Cs₂KLa₃S₆ (cesium potassium lanthanum sulfide) [C2/m, no. 12] / PBEsol / volume 31 Å³/atom
In2TeSe [Cm] / r2SCAN+D3(BJ) / electron effective mass 0.11 m0
post-perovskite calcium stannate / r2SCAN / signed distance to the hull of all other phases (positive above) 33 meV per atom
Ta₂WB₂ (tantalum tungsten boride) [P4/mbm, no. 127] / PBEsol, Reuss's bound at 300 K / PBEsol Reuss bulk modulus KR at 300 K 300 GPa
BiI₄NaO₁₂ [P2₁2₁2, no. 18] / r2SCAN+rVV10 / static relative permittivity 16
Hf-Ta-Ag-Cd compound Hf₂TaAgCd [I4mm, no. 107] / r2SCAN / volume 20 Å³/atom
strontium subnitride [P-3m1, no. 164] / r2SCAN / 300 K resistivity of 8-nm-wide square nanowires calculated with the r²SCAN functional 28.1 μΩ·cm
Cl₂Pb₂Se [P-3m1, no. 164] / r2SCAN+rVV10 / volume 29 Å³/atom
SrMg2Ga2 [I4/mmm] / PBEsol / ρ 3.89 g cm⁻³ / total density of states (TDOS) at EF 0.46 per eV per atom
GaBAsSb [R3m], +2.4% biaxial strain in the (0001) plane / MACE-MPA-0 (machine-learned potential) / minimum optical phonon frequency ω_min at the Γ point (imaginary modes negative) 71.72 cm-1
gamma titanium aluminide, +3% biaxial strain in the (001) plane, other dimensions held / PBEsol / minimum optical phonon frequency ω_min at the Γ point (imaginary modes negative) 254.0 cm-1 / basal-plane ρe-ph at 300 K 19.40 μΩ·cm / 300 K lattice-scattering resistivity along c 32.98 μΩ·cm / total EPC strength λ 0.441 / conduction-electron mean free path at 300 K 4.659 nm [experimental value: unstrained TiAl (phase not stated): resistivity 48.5 μΩ cm (fused sample)]
YAlC (yttrium aluminum carbide) [Cmcm, no. 63] / r2SCAN / ρph(300 K) along the best-conducting direction (r2SCAN) 14.40 μΩ·cm
Ag2GaSe2I [Cc] / r2SCAN+rVV10, averaged at 300 K / average hole effective mass 0.76 m0
TiCl3, Hg substituting for Ti in a sheet, 1 in 8 / PBE / ionization energy 5.4 eV
pyrite-type platinum diphosphide [Pa-3, no. 205] / r2SCAN / formation energy per atom -0.8 eV atom⁻¹
MgHg2ZnTe4 [Pmm2] / PBE / harmonic mean of the directional hole effective masses 0.114 m0
FGeHSe [P2₁, no. 4] / HSE06 / calculated min. direct gap 1.79 eV
B₂CTc₂ [P6₃/mmc, no. 194] / r2SCAN / volume 9 Å³/atom
GeTe₂Tl₂ [R-3m, no. 166] / r2SCAN+rVV10 / ρ 7.87 g cm⁻³ / signed distance to the hull of all other phases (positive above) 88 meV per atom / energy of cohesion 2.93 eV atom⁻¹
CaYCuAs₂ (calcium yttrium copper arsenide) [P6₃mc, no. 186] / r2SCAN, with a core hole / mean As 3d5/2 core-level binding energy from core-hole calculations 40.35 eV / range of As 3d5/2 core-level binding energies across sites 1.01 eV
calcite-type indium borate / r2SCAN+rVV10 / net magnetic moment μ 0.0 Bohr magnetons per atom
NaTh2As3 [Immm] / r2SCAN+rVV10 / net magnetic moment μ 0.0 Bohr magnetons per atom
zinc-blende boron phosphide [F-43m, no. 216], +1.12% shear strain between [110] and [001] / PBEsol (remark: doubtful) / electron effective mass 0.31 m0 [experimental value: unstrained BP (zincblende, F-43m): electron mass 0.67 m_e (300 K)]
BaBeCoO₄ (barium beryllium cobalt oxide) [P6₃, no. 173] / r2SCAN+U / ρ 4.59 g cm⁻³ / signed distance to the hull of all other phases (positive above) 113 meV per atom